Calculated properties

compound	functional	remark	result
Fm-3m Pt(100) on Fm-3m Au(100), fit 3	r2SCAN+rVV10	-	W_sep 3.40 J/m²; shortest nearest-neighbor distance across the interface 2.66 Å; contact potential difference Φ(Pt) − Φ(Au) 0.714 eV
Mg(0001) in contact with rock salt-type NbN(001)	r2SCAN+rVV10	-	W_sep 1.44 J/m²; work of adhesion (limited to the metal's work of cohesion) 1.33 J/m²; Young–Dupré contact angle 0 deg; separation between the metal and substrate slabs 2.04 Å
Cr(100) [Im3̄m] on top of Cu₃Al(001) [Pmmn]	r2SCAN+rVV10	-	W_sep 2.81 J/m²; shortest nearest-neighbor distance across the interface 2.37 Å; contact potential difference Φ(Cr) − Φ(Cu₃Al) -1.01 eV
Ag₄SiO₄(110) [P4₂/n] on top of Al₂O₃(011̄2) [R3̄c]	r2SCAN+rVV10	-	W_sep 1.34 J/m²; shortest nearest-neighbor distance across the interface 1.86 Å; dipole potential step across the interface -1.37 eV
InN(112̄0) [P6₃mc] on top of AgAlSe₂(101) [I4̄2d]	r2SCAN+rVV10	-	W_sep 1.17 J/m²; shortest nearest-neighbor distance across the interface 1.84 Å; dipole potential step across the interface -0.550 eV
P42/mnm Ti2N(110) on Pm-3m LaPb3(111)	r2SCAN+rVV10	-	W_sep 2.42 J/m²; shortest nearest-neighbor distance across the interface 2.89 Å; contact potential difference Φ(Ti₂N) − Φ(LaPb₃) -0.264 eV
W(110) [Im3̄m] on top of ScSi(111) [Cmcm]	r2SCAN+rVV10	-	W_sep 4.53 J/m²; shortest nearest-neighbor distance across the interface 2.53 Å; contact potential difference Φ(W) − Φ(ScSi) 0.929 eV
RbPrSe₂(101̄1) [R3̄m] on top of CdS(110) [F4̄3m]	r2SCAN+rVV10	-	W_sep 0.44 J/m²; shortest nearest-neighbor distance across the interface 2.63 Å; dipole potential step across the interface -1.41 eV
AgCu₂PS₄(010) [Pmn2₁] on top of BaH₂(100) [Pnma]	r2SCAN+rVV10	-	W_sep 0.91 J/m²; shortest nearest-neighbor distance across the interface 1.59 Å; dipole potential step across the interface 1.10 eV
HoAuSn(100) [F4̄3m] on top of PbS(100) [Fm3̄m]	r2SCAN+rVV10	-	W_sep 0.79 J/m²; shortest nearest-neighbor distance across the interface 2.60 Å
Ni₃B(010) [Pnma] on top of Ge₄As₂Te₇(0001) [R3̄m]	r2SCAN+rVV10	this method failed a lab check: work of separation	W_sep 2.79 J/m²
I4/mcm Ni2B(110) on Pnma Cr3C2(001)	r2SCAN+rVV10	-	W_sep 4.44 J/m²; shortest nearest-neighbor distance across the interface 1.61 Å; contact potential difference Φ(Ni₂B) − Φ(Cr₃C₂) 0.27 eV
NaF(100) [Fm3̄m] on top of MgSiN₂(010) [Pna2₁], coincidence cell 2	r2SCAN+rVV10	-	W_sep 0.561 J/m²; shortest nearest-neighbor distance across the interface 1.97 Å; dipole potential step across the interface -1.53 eV
PbSe(110) [Fm3̄m] on top of CuGaSe₂(101) [I4̄2d]	r2SCAN+rVV10	-	W_sep 0.611 J/m²; shortest nearest-neighbor distance across the interface 2.43 Å; dipole potential step across the interface -0.963 eV
Pnma YF3(101) on R-3m KHoS2(0001)	r2SCAN+rVV10	-	W_sep 0.548 J/m²; shortest nearest-neighbor distance across the interface 2.41 Å; dipole potential step across the interface 3.60 eV
TaB₂(101̄2) [P6/mmm] on top of Pt(100) [Fm3̄m]	r2SCAN+rVV10	-	W_sep 5.28 J/m²; shortest nearest-neighbor distance across the interface 2.11 Å; contact potential difference Φ(TaB₂) − Φ(Pt) -1.74 eV
ZnRh₂O₄(110) [Fd3̄m] on top of ZrO₂(110) [Fm3̄m]	r2SCAN+rVV10	-	W_sep 2.74 J/m²; shortest nearest-neighbor distance across the interface 1.94 Å; dipole potential step across the interface 1.55 eV
P42/mnm TiO2(100) on Pnma TlF3(010)	r2SCAN+rVV10	-	W_sep 1.29 J/m²; shortest nearest-neighbor distance across the interface 2.07 Å; dipole potential step across the interface -0.295 eV
Im-3m Na(100) on P21/m Ir4Si5(001)	r2SCAN+rVV10	-	W_sep 1.50 J/m²; shortest nearest-neighbor distance across the interface 2.83 Å; contact potential difference Φ(Na) − Φ(Ir₄Si₅) -2.06 eV
WSe₂(0001) [P6₃/mmc] on top of SrHBr(001) [P4/nmm]	r2SCAN+rVV10	-	W_sep 0.230 J/m²; shortest nearest-neighbor distance across the interface 3.62 Å; dipole potential step across the interface -0.0226 eV
LiTl(110) [Pm3̄m] on top of RhF₃(011̄2) [R3̄c]	r2SCAN+rVV10	this method failed a lab check: work of separation	W_sep 2.64 J/m²
BaF₂(110) [Fm3̄m] on top of RbYS₂(101̄4) [R3̄m]	r2SCAN+rVV10	-	W_sep 0.731 J/m²; shortest nearest-neighbor distance across the interface 2.21 Å; dipole potential step across the interface -1.56 eV
RbI(100) [Fm3̄m] on top of BN(0001) [P6₃/mmc]	r2SCAN+rVV10	-	W_sep 0.23 J/m²; shortest nearest-neighbor distance across the interface 3.50 Å; dipole potential step across the interface 0.28 eV
HfH₂(101) [I4/mmm] on top of CaGe₂O₅(100) [P1̄]	r2SCAN+rVV10	this method failed a lab check: work of separation	W_sep 1.70 J/m²